First-principles data

AlScSe3 (#12) | r²SCAN+rVV10, harmonic | lowest optical phonon at Γ (negative if imaginary) by r2SCAN 40 cm⁻¹ | highest phonon at Γ without the LO shift by r2SCAN 412 cm⁻¹ | lowest phonon among the waves that double the cell (negative if imaginary) by r2SCAN 14 cm⁻¹ | most imaginary phonon (negative, or 0 if there is none) by r2SCAN 0 cm⁻¹ | top of the phonon spectrum by r2SCAN 447 cm⁻¹ | mean phonon frequency by r2SCAN 187 cm⁻¹
RbYSe2 (R-3m) | r²SCAN+rVV10 | density 4.57 g/cm³ | cohesive energy 4.69 eV/atom